## La2CoC (space group Pmmn)
r2SCAN results
largest spin moment within a sphere: 0.52 μB

## Hg1 S3 Zn2 (space group Fdd2), S(Hg)
r2SCAN with HSE06 band edges results
remark: further charges may be stable
unpaired electrons (charge +2): 0.00
unpaired electrons (charge +1): 1
unpaired electrons (charge 0): 0.00
unpaired electrons (charge -2): 0.00

## B2 LaMg
r2SCAN results
magnetic moment: 0.00 μB/atom

## Ba2TiGeO6 (space group P4/mmm)
MS1 results
electron effective mass: 0.38 m_e

## Ba3ZnTiWO9 (space group P63mc)
r2SCANh results
magnetic moment: 0.00 μB/atom

## Mn1 S1 (space group I-4m2)
r2SCAN results
largest spin moment on one atom: 4.270 μB
expt.: Mn1 S1 (α, Fm-3m): ordered moment 5 μB (for Mn, 4.2 K)

## 2H-MoS2 (space group P63/mmc), V(S)–W(Mo) center
r2SCAN results
binding energy (positive if they attract) (W_Mo(0) + v_S(0) → W_Mo–v_S(0)): -0.03 eV
binding energy (positive if they attract) (W_Mo(0) + v_S(-1) → W_Mo–v_S(-1)): -0.05 eV

## Bi2 O6 Sr1 (space group P-31m), Bi 4f level, reference: bismuth, in space group 166
r2SCAN results
binding energy from the valence band top: 156.43 eV
binding energy shift: -0.57 eV
initial state part of the shift: -1.89 eV
screening part of the shift: 1.32 eV

## Al2 Ca2 Mg1 Se6 (space group P1)
HSE06 results
mean distance from Ca to its 4 nearest neighbours: 2.857 Å

## P63/mmc Ti2AlC(0001) on I-42d CuGaSe2(110)
r2SCAN+rVV10 results
shortest distance across: 2.50 Å
interface dipole: 0.54 eV

## B2 Ge1 Ni1 O6 (space group R-3), (10-14) face
r2SCAN+U results
surface energy: 0.97 J/m2

## Au2 Sb1 (space group P21/m)
r2SCAN+rVV10 results
density: 13.15 g/cm³
cohesive energy: 3.42 eV/atom
states at Fermi level: 0.411 per eV per atom

## Ba4 Bi4 Ge1 Sn1 (space group Cm), +2.4% biaxial strain parallel to (010)
HSE06 results
computed band gap: 0.00 eV

## cubic Ag2O (space group Pn-3m), (221) face, terminated by half a plane of Ag over O, from the bulk band edges
r2SCAN results
surface electron affinity: 4.96 eV

## As1 Cu1 K2 (space group Cmcm), negative charge carriers (e⁻)
HSE06 + SOC results
highest power factor over relaxation time (with a coefficient of at least 100 microvolt per K, 300 K): 4.5 ×10¹⁰ W/(m K² s)
highest power factor over relaxation time (with a coefficient of at least 100 microvolt per K, 600 K): 16 ×10¹⁰ W/(m K² s)
highest power factor over relaxation time (with a coefficient of at least 100 microvolt per K, 900 K): 33 ×10¹⁰ W/(m K² s)

## Au3 La4 Zn1 (space group P4/mmm), under 8 GPa
WC results
volume: 22.9 Å³/atom